DFT (r2SCAN) gives Ga2Zn3Ba2 in C2/m an electrons per atom (filled shells, Ba 5p) of 6.0, a band centre from the Fermi level (filled shells, Ba 5p) of -13.89 eV, an electrons per atom (filled shells, Zn 3d) of 10, a band centre from the Fermi level (filled shells, Zn 3d) of -7.45 eV, an electrons per atom (filled shells, Ga 4s) of 1.6 and a band centre from the Fermi level (filled shells, Ga 4s) of -5.86 eV.
hybrid DFT (HSE06) predicts that the V_O–V_Ge pair in alpha-quartz germanium oxide in P3_121 (remark: the host may rearrange around v_Ge–v_O(0); v_Ge–v_O(0) may not be converged; v_Ge–v_O can rearrange into a lower defect; v_Ge can rearrange into a lower defect) has a binding energy (positive if they attract) (Fermi level at mid-gap) of 3.80 eV and a binding energy (positive if they attract) (between neutral defects) of 3.80 eV.
r²SCAN+rVV10 with HSE06 band edges predicts that Ta(110) on KTbS2(10-14) (remark: this method failed a lab check: a barrier's change between two metals on one substrate; 4f levels left out) has an electron barrier of 0.51 eV and a hole barrier of 2.63 eV.
r²SCAN+U predicts that VP4O12 in C2/c has a computed band gap of 1.5 eV.
DFT (r2SCAN) predicts that Zn6ZrSc5 in Cmmm has a plasma frequency of 3.68 eV, a rms Fermi velocity of 3.79 ×10⁵ m/s, a resistivity times mean free path of 14.7 ×10⁻¹⁶ Ω m², a lowest plasma frequency of 3.44 eV, a highest plasma frequency of 3.94 eV and a resistivity times mean free path along best axis of 12.8 ×10⁻¹⁶ Ω m².
DFT (r2SCAN) gives Cu3Ru2 in P-3m1 a density of 10.41 g/cm³, an energy above competing phases of 46 meV/atom, a cohesive energy of 4.81 eV/atom and a states at Fermi level of 0.48 per eV per atom.
SevenNet-l3i5 (machine-learned potential) gives B2NP in I-42d a volume of 9 Å³ per atom.
r²SCAN+D3(BJ) predicts that a two-dimensional crystal of GaIn3Se3S in Pmc2_1 (2L) has a cleavage energy of 0.3 J/m².
DFT (r2SCAN) gives SnIr2P in P2_1/c a nearest neighbours (Ir–P) of 2.25 Å and a nearest neighbours (Ir–Sn) of 2.67 Å.
r²SCAN+rVV10 shifted to the HSE06 gap predicts that C22H19NOSe in P1 has an onset of direct absorption at 1 per μm of 3.09 eV, a computed onset above band gap of 0.04 eV, an onset of direct absorption at 10 per μm of 3.10 eV, a direct absorption at 589 nm of 0.00 per μm and an efficiency of an ideal solar cell 0.5 μm thick by direct absorption of 2.4 %.
DFT (r2SCAN) gives a (10-12) slab of Sc4C in P-3m1 (Sc-terminated, with C and Sc beneath and, on the other side, Sc-terminated, with Sc, Sc and Sc beneath) a mean surface energy of 1.66 J/m² and a mean tensile surface stress averaged over directions of 0.9 N/m.
hybrid DFT (HSE06) predicts that the V_O defect in corundum-type Ta2Mg4O9 (Wyckoff position 6f (0.29, 0, 0.25)) (remark: further charges may be stable) has a transition level above valence band (+2/+1) of 3.41 eV, a transition level below conduction band (+2/+1) of 2.63 eV, a transition level above valence band (+1/0) of 3.89 eV and a transition level below conduction band (+1/0) of 2.15 eV.
DFT (r2SCAN) gives FeMnSrC2 in I-4m2 a states at the Fermi level per eV per atom of its element (Sr 4d) of 0.12, a states at the Fermi level per eV per atom of its element (Mn 3d) of 0.27, a states at the Fermi level per eV per atom of its element (Fe 3d) of 0.46 and a states at the Fermi level per eV per atom of its element (C 2p) of 0.082.
r²SCAN+rVV10 predicts that K6InS4 in P63mc has a unscreened plasma energy of free electrons of 1.15 eV, a least unscreened plasma energy over polarisations of 0.91 eV, a lowest plasmon of 0.68 eV, an interband onset of 0.85 eV, a width of clear window above plasmon of 0.17 eV and a sunlight absorbed by an opaque piece of 86 %.
hybrid DFT (HSE06) gives TiP2S8 in P-4n2 a computed least direct gap of 2.00 eV and a computed band gap with spin-orbit coupling of 2.00 eV.
DFT (r2SCAN) predicts that BiIn3Pd4Ba2 in P-4m2 has a reflectance (450 nm) of 38 %, a reflectance (550 nm) of 64 %, a reflectance (633 nm) of 73 % and a reflectance (650 nm) of 74 %.
DFT (r2SCAN) gives In5Mg2Sc in I4/mmm an interband ε2 (0.5 eV) of 111, an interband ε2 (0.75 eV) of 64, an interband ε2 (1 eV) of 47, an interband ε2 (1.25 eV) of 46, an interband ε2 (1.5 eV) of 37 and an interband ε2 (2 eV) of 22.
DFT (r2SCAN) predicts that Ta15Ru in Pm-3m has a mean Bader basin volume (Ta) of 17.5 Å³ and a mean Bader basin volume (Ru) of 20.0 Å³.
r²SCAN + spin-orbit coupling gives n-type carriers in GaCu2BS4 in I-4 a highest power factor over relaxation time (with a coefficient of at least 100 microvolt per K, 300 K) of 12 ×10¹⁰ W/(m K² s).
r²SCAN+rVV10 predicts that C7H8CuIN2O in P-1 has an energy of formation of -0.1 eV per atom.
DFT (r2SCAN) gives ScK2Si4O10F in I4/m a hole mass (in the ab plane) of 2.7 m_e and a hole mass (along c) of 20 m_e.
DFT (r2SCAN) predicts that Ir-193 Mossbauer data on Al3Ir2NiZrSc2 in Amm2 has an isomer shift against Ir metal (Ir) of 2.03 mm/s.
DFT (r2SCAN) gives Zn3Ni2Zr2 in C2/m a plasma frequency of 3.95 eV, a rms Fermi velocity of 4.27 ×10⁵ m/s, a resistivity times mean free path of 14.3 ×10⁻¹⁶ Ω m², a lowest plasma frequency of 2.76 eV, a highest plasma frequency of 4.70 eV and a resistivity times mean free path along best axis of 10.8 ×10⁻¹⁶ Ω m².
DFT (r2SCAN) gives Ga4Ru3Co in Im-3m a net moment of 0.0 μB per atom.